Calculated properties

r²SCAN+rVV10 run on Be2GeSiP4 [I-42m, no. 121] finished: total magnetic moment = 0.00 μB/formula unit
hybrid DFT (HSE06) run on Ca2Ge3O8 [C2/m, no. 12] finished: total magnetic moment per formula unit = 0.00 μB
DFT (r2SCAN) run on PaPd12In3 intermetallic [P4/mmm, no. 123] finished: magnetic moment = 0.00 μB/formula unit
DFT (r2SCAN) run on SrTa2V2O11 [Cm] finished: net magnetic moment = 0.00 μB per formula unit
DFT (r2SCAN) run on NaMgPd2 intermetallic [P4/mmm, no. 123] finished: magnetic moment = 0.00 μB/formula unit
DFT (r2SCAN) run on Lu2CuAl3 [R-3m] finished: magnetic moment = 0.00 μB per formula unit
DFT (r2SCAN) run on Y4O (yttrium oxide) [C2/c, no. 15] finished: magnetic moment = 0.00 μB per formula unit
DFT (r2SCAN) run on Cs2TeO3 [P321, no. 150] finished: total magnetic moment = 0.00 μB per formula unit
DFT (r2SCAN) run on CsAlMo2O8 (cesium aluminum molybdenum oxide) [P-4, no. 81] finished: total spin moment per formula unit = 0.00 μB
vdW-DF-C09 run on Mn2CrGaO6 [R3] (remark: another spin order may be lower) finished: net moment = 4.99 μB/formula unit
DFT (r2SCAN) run on LaRh4Ge6 (lanthanum rhodium germanide) [I-42m, no. 121] finished: magnetic moment per formula unit = 0.00 μB
DFT (r2SCAN) run on CuNiSe4 (copper nickel selenide) [C2/m, no. 12] finished: magnetic moment = 0.00 μB/formula unit
DFT (PBE) run on TbZn2 intermetallic [Imma, no. 74] (remark: 4f moments left out) finished: total spin moment per formula unit = 0.00 μB
DFT (r2SCAN) run on Hf7NiGe16O48 [P2, no. 3] finished: magnetic moment per formula unit = 0.00 μB
r²SCAN+rVV10 run on SnIn5As3Te [P1, no. 1] finished: total magnetic moment = 0.00 μB per formula unit
DFT (PBE) run on orthorhombic MnP [Pnma] (remark: other calculations of this phase find no net moment) finished: net magnetic moment = 1.39 μB per formula unit